Calculated properties

Formula	Symmetry	Case	Method	Remark	Result	experiment
Mg₂TaWO₆	R3, no. 146	-	r2SCAN+U	-	VB1–VB2 splitting in the spin channel of the VBM 0.00 eV	-
Nb₃VAs₄Te₄	C2, no. 5	-	PET-OMat-S (machine-learned potential)	-	cell volume per atom 20.6 Å^3/atom	-
Ca₂ZnN₂	I4/mmm, no. 139	-	r²SCAN	-	Fröhlich α for holes 1.7; electron Fröhlich coupling constant 2.1	-
Ba₂PdPt	P2₁/m, no. 11	-	r²SCAN	-	partial DOS of Ba 5d states at E_F per eV and Ba atom 0.11; partial DOS of Pd 4d states at E_F per eV and Pd atom 0.042; partial DOS of Pt 5d states at E_F per eV and Pt atom 0.078	-
Pd5Au2In	I4/mmm	-	r²SCAN	-	4d orbital population per Pd atom (occupied states) 9.4; mean energy of the filled palladium 4d states measured from the Fermi level -2.28 eV; 5d orbital population per Au atom (occupied states) 9.7; mean energy of the filled gold 5d states measured from the Fermi level -4.02 eV; 5s orbital population per In atom (occupied states) 1.1; mean energy of the filled indium 5s states measured from the Fermi level -6.14 eV	-
B2 PuS	-	-	GGA-PBEsol	-	unit cell dimension a 3.359 Å; calculated density 12.10 g/cc; average nearest-neighbor distance ⟨d_NN⟩ 2.909 Å; minimum pair distance r_min around Pu sites 2.909 Å	PuS (Fm-3m): density 10.6 g/cm³ (100% theoretical density)
LaPd₂CuGa₂	Cmmm, no. 65	-	r²SCAN	-	worst-axis resistivity scaling figure of merit ρ_0 × λ 16.9 ×10⁻¹⁶ Ω m²	-
C-type Lu₂Si₂O₇	-	-	r²SCAN	-	mean coefficient of linear thermal expansion at 1300 K 3.8 ppm/°C	-
Sc₃H₂S₂	R3̄m, no. 166	-	r²SCAN	-	calculated density 3.39 g/cc; formation energy ΔE_cp relative to the most competing phases 10 meV atom⁻¹; E_coh per atom 4.76 eV atom⁻¹; density of states at the Fermi level 0.35 per eV per atom	-
SrCaF₄	I4₁/amd, no. 141	-	GGA-PBEsol	without LO-TO splitting	maximum zone-center phonon frequency (no LO-TO splitting) 370 cm^-1	-
HgZn₂Te₃	Cc, no. 9	tellurium-on-zinc antisite, site 4a at 0.0 0.42 0.0, in the growth that favours it most	r2SCAN+rVV10 with HSE06 band edges	-	energy of defect formation with the Fermi level at the gap centre 1.86 eV	-
Mg2LaBiO6	R-3	-	SevenNet-l3i5 (machine-learned potential)	without LO-TO splitting	maximum zone-center phonon frequency (no LO-TO splitting) 584 cm^-1	-
BaAu₂GeS₄	I222, no. 23	-	r2SCAN+rVV10	-	V_zz at the Ba nucleus -7.64 ×10²¹ V/m²; η of the EFG at Ba 0.69; magnitude of C_Q(Ba) 43.6 MHz; highest zero-field quadrupole resonance frequency of the Ba nuclei 23.5 MHz	-
Cs2IrOCl5	Cmcm	-	r2SCAN+rVV10	-	avg. spin mag. moment per Ir (own + induced) 2 Bohr magnetons	-
BaIr₂O₆	R3, no. 146	-	r²SCAN	-	square root of the per-axis mean-square displacement (MSD) of Ba at 0 K 0.040 Å; square root of the per-axis mean-square displacement (MSD) of Ir at 0 K 0.026 Å; square root of the per-axis mean-square displacement (MSD) of O at 0 K 0.054 Å	-
zircon-type ZrSiO₄(310) surface	-	-	r²SCAN	-	γ_surf 1.30 J m-2	-
GaAlO₃(0001) surface	R32, no. 155	Ga-terminated, with 3 O beneath, from the bulk band edges	r²SCAN	-	valence band maximum below the vacuum level 6.96 eV	-
Cr2Pd9Pt	P4/mmm	-	r²SCAN	-	DOS at the Fermi level 1.43 per eV per atom	-
Sr3Sn	Pnma	-	r²SCAN	-	calculated energy band gap 0.11 eV	-
Cu5MnSe5	I-4m2	-	r2SCAN+rVV10	-	calculated energy band gap 0.00 eV	-
WCr₄Al	F4̄3m, no. 216	-	r²SCAN	-	rigidity modulus 113 GPa; tensile modulus 295 GPa; Poisson ratio 0.30; calculated density 9.16 g/cc; bulk modulus 251 GPa; elastic anisotropy (universal index) 0.04	-
Ag₂HfCl₆	P3̄1m, no. 162	-	r2SCAN+rVV10	-	cell volume per atom 25.1 Å^3/atom	-
SrCr4Se8	R-3m	-	r2SCAN+rVV10	-	distance between the nearest chromium and selenium atoms 2.49 Å; distance between the nearest strontium and selenium atoms 3.05 Å	-
Ba₂Sb₂S₅	Ima2, no. 46	-	r2SCAN+rVV10	-	E(VB) − E(VB−1) 0.77 eV	-